Calculated properties

crystal & space group & theory & r.m.s. band velocity at the Fermi level [×10⁶ m/s] & electron–phonon coupling-weighted log-average phonon energy ħω_log [meV] & ħω̄_2 [meV] & λ⟨ω²⟩ [meV²] & energy below which phonons contribute 50% of the EPC constant λ [meV] & maximum phonon energy [meV] \\
\hline
ThCoGa & P-62m & PBEsol+SOC & 0.31 & 13 & 15 & 88 & 14 & 31 \\
cubic Ba3Ir4Sn4 & I-43m & PBEsol+SOC & 0.28 & 11 & 13 & 71 & 11 & 27 \\
orthorhombic SrAu3In3 & Pmmn & r2SCAN & 0.79 & 7.3 & 9.7 & 41 & 6.6 & 20 \\
NiAs-type NiPo & - & r2SCAN & 0.69 & 11 & 13 & 72 & 12 & 22 \\
orthorhombic CaNbO3 & Pnma & r2SCAN & 0.49 & 34 & 44 & 650 & 37 & 85 \\
orthorhombic TbPtSn & Pnma & r2SCAN & 0.52 & 9.4 & 11 & 58 & 9.3 & 24 \\